Calculated properties

Calculations on Y2PdGa in P21/m with r2SCAN with the coupling to phonons yield a linear specific heat coefficient at the r2SCAN level of 8.84 mJ/(mol K²). With r2SCAN with the coupling to phonons, we obtain for Zr4N3H in Pm-3m a linear specific heat coefficient at the r2SCAN level of 14.22 mJ/(mol K²). Calculations on Zr4Al2C5 in P-3m1 with r2SCAN with the coupling to phonons yield a linear specific heat coefficient at the r2SCAN level of 16.19 mJ/(mol K²). With r2SCAN with the coupling to phonons, we obtain for DyPdZn in #189 a linear specific heat coefficient at the r2SCAN level of 8.47 mJ/(mol K²). Calculations on Zr2Mo2GeC3 in #194 with r2SCAN with the coupling to phonons yield a linear specific heat coefficient at the r2SCAN level of 35.87 mJ/(mol K²).